| formula | space group | system | experimental value | functional | remark | result |
|---|---|---|---|---|---|---|
| zinc-blende AlAs | - | +3% [110] uniaxial strain | unstrained AlAs (F-43m): refractive index = 2.97 (300 K); unstrained AlAs (zincblende, F-43m): electronic permittivity = 8.16 | PBEsol | - | lowest ω$_{opt}$(Γ) (< 0 if imaginary) 343.1 1/cm; ⟨ε$_{∞}$⟩ 9.655; direction-averaged n(0) 3.107 |
| C$_{16}$H$_{16}$N$_{2}$S$_{2}$ | #2 | - | - | r2SCAN+rVV10 | - | effective mass of electrons 9.10 mₑ |
| magnesium mercury oxide (Mg$_{3}$HgO$_{4}$) | #187 | - | - | revPBE0 | - | theoretical direct gap E$_{g}$,dir 1.815 eV |
| Al$_{2}$CaSr$_{5}$O$_{8}$F$_{2}$ | #42 | lithium substituting for calcium (Li$_{Ca}$) | - | r2SCAN with HSE06 band edges | further charges may be stable | no-phonon line energy for electron trapping by the defect in charge state 0 4.86 eV; Franck–Condon shift for electron capture at charge 0 1.45 eV; ⟨ħω⟩ (e⁻ capture, initial q = 0) 51 meV; HR factor S, lower limit (e⁻ capture, charge state 0) 28.3; classical NMP barrier (e⁻ capture, initial charge state 0) 2.00 eV; PL peak position for radiative electron capture by the 0 charge state 3.41 eV |